Calculated properties

r2SCAN+rVV10 predicts that C7H3OClF2 in P-1 has a ΔE_f of -0.4 eV per atom.
r2SCAN+rVV10 predicts that the face-centered cubic Pt(111)/hexagonal Si3N4(0001) interface (remark: this method failed a lab check: work of separation) has a work of interfacial separation of 3.27 J m-2.
r2SCAN predicts that FeNiY2 in Amm2 has a volume per atom of 21 Å3/atom.
r2SCAN+rVV10 predicts that Cs2Cu2Sb2Se5 in P-1 has an electron mass in a direction 25° away from the perpendicular to the b–c plane of 0.87 m_0, an electron effective mass along a direction 20° from [101] of 1.0 m_0 and an effective electron mass along a direction 8° from [010] of 3.5 m_0.